Simulation summary

PET-OMat-S+D3(BJ) (machine-learned potential) predicts that OsCl4 (space group Cmmm) has a conventional cell volume of 234.1 Å³ and a number of atoms in the cell of 10.